DFT results

| Crystal | Symmetry | Theory | Result |
|---|---|---|---|
| Ba2H2BrI | P4mm | r²SCAN+D3(BJ) | conventional cell volume 162.4 Å³; number of formula units Z 1; volume per atom 27.07 Å³ |
| Ge1 O4 Pt1 | I41md, no. 109 | DFT (r2SCAN) | conventional cell volume 242.7 Å³; number of atoms in the cell 24 |
| F6 Pb2 Zn1 | I4/mmm, no. 139 | hybrid DFT (HSE06) | conventional cell volume 254.2 Å³; number of atoms in the cell 18 |
| CuFeCl6 | P2/m | r²SCAN+U | conventional cell volume 381.1 Å³; number of formula units Z 2; volume per atom 23.82 Å³ |
| P1 Sb3 Si2 Zn2 | C2, no. 5 | DFT-PBEsol | conventional cell volume 396.1 Å³; number of atoms in the cell 16 |
| PtCu3Al4 | P4/mmm | DFT (r2SCAN) | conventional cell volume 107.1 Å³; number of atoms in the cell 8 |
| Co1 P2 | P21/c, no. 14 | r²SCAN+D3 | conventional cell volume 152.6 Å³; number of atoms in the cell 12 |
| paraelectric SbSI | Pnma | optB86b-vdW | conventional cell volume 356.9 Å³; number of formula units Z 4 |
| C9H21CuIN3 | P-1, no. 2 | r²SCAN+rVV10 | conventional cell volume 635.6 Å³; number of atoms in the cell 70 |
| Au1 Ca1 | Cmcm, no. 63 | DFT (LDA) | conventional cell volume (Z = 4) 209.8 Å³; volume per atom 26.23 Å³ |
| Bi2 Ca1 Pb2 Sb2 | R-3m, no. 166 | DFT (r2SCAN) | conventional cell volume (hexagonal axes) 725.5 Å³; number of formula units Z 3; volume per atom 34.55 Å³ |
| Fe3 Pt1 | R-3m, no. 166 | SOGGA | conventional cell volume (hexagonal axes) 150.1 Å³; number of atoms in the cell 12 |